Simulation summary

Task: estimate the r2SCAN+rVV10 result for AgClF2 (P-1).
Answer: total magnetic moment per atom 0.00 Bohr magnetons per atom

Task: estimate the optPBE-vdW result for Hf8NiCo3 (P4/mmm) (+2.25% biaxial strain in the (001) plane).
Answer: total magnetic moment per atom 0.11 Bohr magnetons per atom

Q: What does r2SCAN+rVV10 give for the strontium manganese sulfide Sr2MnS3 (Pnma)?
A: The total magnetic moment per atom is 0.00 Bohr magnetons per atom.

Task: estimate the HSEsol result for Cr2AlC MAX phase (P63/mmc).
Answer: total magnetic moment per atom 0.06 Bohr magnetons per atom

Task: estimate the r2SCAN+rVV10 result for CuN3 (I41/amd).
Answer: total magnetic moment per atom 0.00 Bohr magnetons per atom

Q: What does r2SCAN give for the Ba-Pd compound Ba2Pd (I41/amd)?
A: The total magnetic moment per atom is 0.00 Bohr magnetons per atom.

Q: What does r2SCAN give for the Mn-Ir-Zn-Ga compound MnIrZnGa (F-43m)?
A: The total magnetic moment per atom is 0.94 Bohr magnetons per atom.

Q: What does r2SCAN+U+rVV10 give for the indium titanium chloride In5Ti2Cl12 (C2/m)?
A: The total magnetic moment per atom is 0.00 Bohr magnetons per atom.